compound	symmetry	theory	remark	result
Ac₂Mn₂O₃Se₂	I4/mmm	DFT (r2SCAN)	-	TN 115 K; mean-field ordering temperature 402 K; Curie–Weiss temperature -724 K; width of the magnon spectrum 41 meV; speed of the fastest magnons 11 km/s
CuTa₂O₆	Imm2	r2SCAN+U	-	TN 2.5 K; mean-field ordering temperature 4.0 K; Curie–Weiss temperature -8.1 K; width of the magnon spectrum 2.5 meV; speed of the fastest magnons 2.1 km/s
LaSc₃Zn₂	P4/mmm	DFT (r2SCAN)	With all its spins parallel, the crystal lies 16 meV per spin above this order in r2SCAN, which is far less than in the model. So its spins don't follow the model, and none of these values can be relied on	TN 193 K; mean-field ordering temperature 245 K; Curie–Weiss temperature -82 K; width of the magnon spectrum 358 meV; speed of the fastest magnons 92 km/s
ScWMoO6	P-31c	r2SCAN+U	-	TN 7.3 K; mean-field ordering temperature 28 K; Curie–Weiss temperature -9.1 K; width of the magnon spectrum 5.7 meV; speed of the fastest magnons 2.2 km/s; lowest magnon propagation speed 0.45 km/s